- ordered Mg0.25Cd0.75Se0.25Te0.75 (space group Amm2): optPBE-vdW unit cell volume 551.4 Å³, number of atoms in the cell 16
- CrTaO4 (space group Pmn2_1): MACE-MPA-0 (machine-learned potential) unit cell volume (Z = 2) 146.2 Å³
- Ti3Pt4Ge4 (space group P-43m): DFT (r2SCAN) unit cell volume 207.2 Å³, number of formula units Z 1
- ordered Zn1.5Cd0.5InPN4 (space group P1): DFT-PBEsol unit cell volume (16 atoms) 190.0 Å³